First-principles data

YbBi2O4Cl (P4/mmm) by r²SCAN and HSE06 -> low-frequency dielectric constant 21.7
RbSmSe₂ (R-3m, rhombohedral) by r²SCAN and r²SCAN+rVV10 -> low-frequency dielectric constant 11.9
aluminum arsenite (R-3, rhombohedral) by r²SCAN and r²SCAN+rVV10 -> low-frequency dielectric constant 7.0
cadmium hafnate (Cmcm, orthorhombic) by r²SCAN+D3(BJ) -> low-frequency dielectric constant 27.5
ZrO(SeO₃) (P2₁2₁2₁, orthorhombic) by r²SCAN+D4 -> low-frequency dielectric constant 11.4
CsAcSe2 (R-3m) by r²SCAN+D3(BJ)-ATM -> low-frequency dielectric constant 10.7
ordered Mg₀.₅Cd₀.₅O (R3m, rhombohedral), pressurized to 4 GPa by SOGGA (remark: doubtful) -> low-frequency dielectric constant 8.5
half-Heusler HfCoBi (F-43m) by N12 -> low-frequency dielectric constant 28.7
CuInHfSe₂S (Cmcm, orthorhombic) by r2SCAN meta-GGA -> low-frequency dielectric constant 52.9
CaAl₂As₂ (R-3m, rhombohedral) by r2SCAN meta-GGA -> low-frequency dielectric constant 14.6
Bi₂TiO₅ (Cmc2₁, orthorhombic) by PBE0 -> low-frequency dielectric constant 33.3
BaCdOSe (P6₃mc, hexagonal), under biaxial strain of +1.5% in the (0001) plane by DFT (PBEsol) -> low-frequency dielectric constant 12.3
Ba₄Ir₃NbO₁₂ (R-3m, rhombohedral) by r2SCAN meta-GGA -> low-frequency dielectric constant 26.1
copper(I) hexafluorophosphate (Fm-3m, cubic) by DFT (PBEsol) (remark: doubtful) -> low-frequency dielectric constant 5.5